First-principles data

When Tm2OS2 in P21/c is calculated with r2SCAN shifted to the HSE06 gap, the static refractive index n(0) is 2.36, the high-frequency dielectric constant is 5.59, the real refractive index (589 nm) is 2.46, the Δn(λ → ∞) is 0.068, the refractive-index anisotropy at 589 nm is 0.080 and the reciprocal dispersive power is 20.